DFT results

hexagonal ZnSrGe [P6_3/mmc] by r2SCAN meta-GGA → imaginary dielectric function ε_2 (interband only) at 3 eV 8.4, imaginary dielectric function ε_2 (interband only) at 5 eV 6.1
Ta2NbWCo8 [P-4m2] by HSE06 hybrid DFT → theoretical bandgap 0.00 eV
La5Y7 [C2/m] by r2SCAN meta-GGA → worst-axis ρ_0λ 32.6 ×10⁻¹⁶ Ω m²
tetragonal SnAu4Mg5 [P4/mmm] by r2SCAN meta-GGA → ΔE_f -0.51 eV atom⁻¹
Pt2Ni2Cu3Ru [Fmmm] by PET-OMat-S (machine-learned potential) → shear modulus (VRH average) 71.11 GPa, VRH Young's modulus 189.3 GPa, maximum zone-centre vibrational frequency of the computational cell 259.8 cm^-1, mixing energy relative to PtNiCu2 and PtNiRu2 in the P4/mmm structure 47.99 meV per atom, Poisson's ratio (Hill) 0.331, polycrystalline P-wave velocity 4.672 km/s
tetragonal CuNiCaP2 [I-4m2] by r2SCAN meta-GGA → electric field gradient V_zz at Ca -0.46 ×10²¹ V/m², EFG asymmetry parameter η at the Ca site 0.00, magnitude of C_Q(Ca) 0.451 MHz, highest Ca NQR frequency 0.097 MHz, electric field gradient V_zz at Ni 1.03 ×10²¹ V/m², EFG asymmetry parameter η at the Ni site 0.00
cubic Ni21Er2B6 [Fm-3m] by r2SCAN meta-GGA → Drude plasma energy ħΩ_p 2.75 eV, RMS Fermi velocity 2.51 ×10⁵ m/s, interconnect figure of merit ρλ 19.2 ×10⁻¹⁶ Ω m², spin polarization of the current 25 %
tetragonal Ru3Ti2Nb [P4/mmm] by DFT (PBEsol) → lowest zone-center optical phonon frequency (negative if imaginary) 105.3 cm^-1
trigonal Bi3TeS2 [P-3m1] by r2SCAN+D4 → volumetric mass density 7.52 g cm⁻³, energy relative to competing phases 25 meV per atom, total DOS at the Fermi energy 0.07 per eV per atom
hexagonal CdBaPoO [P6_3mc] by r2SCAN shifted to the HSE06 gap+SOC → theoretical optical absorption onset relative to E_g 0.05 eV, direct absorption onset at α = 10 μm⁻¹ 2.88 eV, α_direct at λ = 589 nm 7.1 per μm, ideal PCE at 0.5 μm absorber thickness (direct transitions only) 27.2 %
Re3Hf on amorphous ZrO2 by r2SCAN meta-GGA (remark: a learned potential made the glass) → Φ_m,vac (separated metal slab) 3.810 eV, unrelaxed W_sep 3.509 J/m^2
monoclinic SnNpCl5 [P2_1/m] by r2SCAN+rVV10 shifted to the HSE06 gap → direct absorption onset at α = 1 μm⁻¹ 3.16 eV, theoretical optical absorption onset relative to E_g 0.15 eV, direct absorption onset at α = 10 μm⁻¹ 4.71 eV, α_direct at λ = 589 nm 0.00 per μm, ideal PCE at 0.5 μm absorber thickness (direct transitions only) 2.9 %
triclinic Ga2MgTeSe3 [P1] by r2SCAN+rVV10 → linear pressure coefficient of E_g 73.4 meV/GPa, theoretical change in band gap per unit volumetric strain -2.76 eV, theoretical direct-gap volume deformation potential a_V -2.76 eV, bulk modulus 37.6 GPa
tetragonal Zn4Zr5Mg [P4/mmm] by r2SCAN meta-GGA → volume 19.0 Å^3/atom
Ag4GeTe4 [P21/c] by r2SCAN with the gap of HSE06, with independent particles → maximum principal long-wavelength index of refraction 3.35, oscillator energy in the single-oscillator model of refractive index dispersion 2.5 eV
Am3CmV4O16 [C222] by r2SCAN meta-GGA → ΔE_f -3.05 eV atom⁻¹
rhombohedral MnNiS3 [R-3] by HSE06 hybrid DFT → theoretical direct band gap 0.74 eV
monoclinic Ga2ZnMn2 [C2/m] by r2SCAN meta-GGA → elastic tensor component C44 16.2 GPa, elastic tensor component C55 54.8 GPa, elastic tensor component C66 49.8 GPa, elastic tensor component C15 -13.6 GPa, elastic tensor component C25 -9.3 GPa, elastic tensor component C35 -31.4 GPa
antiperovskite TlY3C by r2SCAN meta-GGA → real dielectric function ε_1(633 nm) 6.9, imaginary part of the dielectric function at 633 nm 17
MgAgGa [Pmma] by r2SCAN meta-GGA → R(450 nm) 79 %, R(550 nm) 78 %, R(633 nm) 76 %, R(650 nm) 76 %
Bi(01-12)/ML antimonene by r2SCAN+rVV10 → unrelaxed work of adhesion 0.345 J/m^2, vertical separation d_z at the interface 3.48 Å, contact work function 4.14 eV, vacuum level with the sheet relative to that without it 0.0382 eV
orthorhombic AgCu3 [Pmma] by r2SCAN meta-GGA → a-axis plasma energy 8.7 eV, ħω_p,b 8.9 eV, c-axis plasma frequency 8.4 eV
monoclinic Sn2ZnLa2 [C2/m] by r2SCAN meta-GGA → worst-axis ρ_0λ 109 ×10⁻¹⁶ Ω m²
cubic SnMoNb6 [Pm-3] by r2SCAN meta-GGA → volume 18.1 Å^3/atom